Calculated properties

At the r²SCAN with independent particles and HSE06's gap, at 532 nm level, RbK2(TeO3)F (Cm) (gap: HSE06, wavelength: 532, thickness: 500) shows a refractive index n (λ = 532 nm) of 1.69 and a birefringence Δn at 532 nm of 0.096.